First-principles data

Y2Si2O7 (space group P21/m), interstitial O by r2SCAN with HSE06 band edges => transition level ε(2+/1+) measured down from the CBM 6.94 eV, transition level ε(1+/0) measured from the VBM 1.10 eV, transition level ε(1+/0) measured down from the CBM 5.97 eV, transition level ε(0/2-) measured from the VBM 2.31 eV, transition level ε(0/2-) measured down from the CBM 4.76 eV
zinc-blende AsGa, Si incorporated on the Ga sublattice (Si(Ga)) by HSE06 hybrid DFT (remark: further charges may be stable) => transition level ε(1+/0) measured down from the CBM 0.00 eV [lab value: AsGa (F-43m): defect level below the conduction band = 0.0059 eV (for Si, donor)]